Simulation summary

Crystal & Space group & System & Functional & Surface electron affinity (EA) [eV] \\
\hline
MgZn3O4 & Cm & (11-1) surface, ending in Zn2O2 over MgZnO2, from the bulk band edges & HSE06 & 4.06 \\